{"compound": "shandite-type Pb₂Pd₃Se₂", "method": "DFT (r2SCAN)", "computed Eg (with SOC) [eV]": 0.00}
{"compound": "TlLa11Nb4O28", "space_group": "Pm", "method": "hybrid DFT (HSE06)", "computed Eg (with SOC) [eV]": 3.46, "calculated density [g cm⁻³]": 6.41, "E_hull (compound itself excluded from the hull) [meV/atom]": 21}
{"compound": "Zn₄MnHf", "space_group": "F4̄3m", "method": "DFT (r2SCAN)", "computed Eg (with SOC) [eV]": 0.00}
{"compound": "MnIr2Pt", "space_group": "P4/mmm", "method": "DFT (r2SCAN)", "computed Eg (with SOC) [eV]": 0.00}